compound & symmetry & theory & remark & enthalpy of mixing ΔH$_{mix}$ from the P1 end members Ba$_{2}$Se$_{3}$S and Ba$_{2}$Te$_{3}$S [meV atom⁻¹] \\
\hline
Ba$_{2}$Te$_{2}$SeS & P1 & HSE & doubtful: it includes the strain energy of another functional's geometry & 12.44 \\